Calculated properties

| Compound | Space group | System | Functional | Remark | Result | measured |
|---|---|---|---|---|---|---|
| tetragonal AlSb | P4_2/mnm, tetragonal | for T = 300 K | r²SCAN+rVV10 | - | lattice thermal conductivity 17 W/m·K; kL (no isotope scattering) 17 W/m·K; lattice contribution to the thermal conductivity with 100 nm grains 8.2 W/m·K; phonon thermal diffusivity 14 mm²/s; constant-volume volumetric heat capacity ρc_v 1.23 MJ/(m³ K); heat-capacity-weighted relative anharmonic linewidth (% of phonon frequency) 0.51 | AlSb (zincblende, F-43m): thermal conductivity 0.56 W/(cm K), or 56 W/(m K) (polycrystal, 300 K, large grain) |
| monoclinic GeSiS3 | P2_1/c, monoclinic | phosphorus atom occupying a silicon lattice site | DD-RSH-CAM | - | (-1/+1) transition level above the valence band 1.96 eV; (-1/+1) transition level below the conduction band 1.31 eV | - |
| monoclinic Ti3O5 | P2/c, monoclinic | - | r²SCAN+U | - | distance to the convex hull 0.0 meV per atom; density 4.25 g/cm3 | Ti3O5 (monoclinic, C2/m): density 4.24 g/cm³ (theoretical density) |
| A15 AlNb3 | Pm-3n, cubic | uniaxial [001] strain of -1.5% | TASK | - | density of electronic states g(E) within roughly 0.2 eV on either side of the Fermi level 1.272 states/eV per atom | - |
| triclinic MoBr4Cl | P-1, triclinic | - | a test of r²SCAN+U+rVV10's magnetic order (no splitting calculated) | not an altermagnet | average altermagnetic splitting ⟨ΔE⟩ from HSE06 0.000 eV | - |
| orthorhombic ordered Zr1.5Ti0.5Ga | Cmmm, orthorhombic | - | r²SCAN | - | N_4d(EF) of Zr in states/(eV·Zr atom) 0.76; N_3d(EF) of Ti in states/(eV·Ti atom) 0.70; N_4s(EF) of Ga in states/(eV·Ga atom) 0.013; N_4p(EF) of Ga in states/(eV·Ga atom) 0.27 | - |
| Cr2GeC MAX phase | - | - | r²SCAN | - | CIELAB lightness 75; CIELAB b* -1; CIELAB chroma 2 | - |
| AlN | - | aluminum-vacancy-assisted migration of aluminum-site scandium, wurtzite, q=-3 | RPA+ on r²SCAN's orbitals | this method missed its lab check | migration energy barrier Em within the (0 0 1) plane 2.46 eV | - |
| tetragonal Ag2SrS2 | I4_1/amd, tetragonal | - | HSE | - | theoretical band gap 3.03 eV | - |
| β-CaB4O7 | - | (1 0 0) surface plane, B-terminated, with 2 O beneath, from the bulk band edges | HSE | - | surface ionization energy 9.08 eV | - |
| orthorhombic Ir2RuY5 | Pbam, orthorhombic | - | r²SCAN | - | resistivity–mean free path product along the worst axis 34.8 ×10⁻¹⁶ Ω m² | - |
| hexagonal ZnSe | P6_3mc, hexagonal | uniaxial [11-20] strain of -2.4% | GW (G₀W₀@PBE) | - | theoretical band gap 2.40 eV | unstrained ZnSe (F-43m): band gap 2.7 eV (bulk) |